Calculated properties

Within DFT (r2SCAN), nabimusaite (KCa12Si4O26S2F) is found to have a unit-cell volume (hexagonal axes) of 1830 Å³ and a number of formula units Z of 3.
Within DFT-PBEsol, PdRhLaCa (space group C2, monoclinic) (remark: doubtful: it relaxed to a cell whose proportions differ from the given one's by over 8%) is found to have a unit cell volume (8 atoms) of 180.6 Å³.
Pb2SnSiO8 (space group P2/m, monoclinic) was studied in MACE-MPA-0 (machine-learned potential), where its unit cell volume equals 148.8 Å³, its number of formula units Z equals 1 and its volume per atom equals 12.40 Å³.
InHF2 (space group P4/mmm) was studied in SevenNet-l3i5 (machine-learned potential), where its volume of the unit cell equals 71.45 Å³ and its number of atoms in the cell equals 4.
Within DFT-PBEsol, Al4NiCoRu2 (space group Immm, orthorhombic) is found to have a cell volume (Z = 4) of 396.0 Å³.
Within optB88-vdW, WSTe (space group Pm, monoclinic) is found to have a cell volume V of 278.1 Å³, a number of atoms in the cell of 12 and a volume per atom of 23.18 Å³.
Within BEEF-vdW, In4ZnN4S (space group R3m, rhombohedral) is found to have a conventional cell volume (hexagonal axes) of 512.1 Å³ and a number of formula units Z of 3.
AlCaGe3 (space group R3m, rhombohedral) was studied in DFT (r2SCAN), where its unit cell volume (hexagonal axes, 15 atoms) equals 349.3 Å³.